compound & method & work of separation [J/m^2] & d$_{min}$ (film–substrate) [angstrom] & interface dipole potential [eV] \\
\hline
R3m RbIO$_3$(11-20)/F-43m ZnTe(110) interface & r²SCAN+rVV10 & 0.51 & 2.12 & -1.33 \\